First-principles data

formula  space group  theory  remark  net magnetic moment [μB per formula unit]
Gd2CrO6  I-42m  PBEsol+SOC  other calculations of this phase find no net moment  13.91